Computed values

r²SCAN gives Sr2NiO3 (space group Cmcm) a cell volume V of 398.6 Å³ and a number of formula units Z of 4.
r²SCAN predicts that CuNiSe₄ (space group P2₁/c) has a cell volume V (12 atoms) of 223.4 Å³.